First-principles data

At the r2SCAN meta-GGA level, OsRh (P-6m2) shows a volume of the unit cell of 27.68 Å³, a number of atoms in the cell of 2 and a volume per atom of 13.84 Å³. At the HSE03 level, Sc3Au4 intermetallic (I4/mmm, tetragonal) shows a volume of the unit cell of 273.3 Å³, a number of formula units Z of 2 and a volume per atom of 19.52 Å³.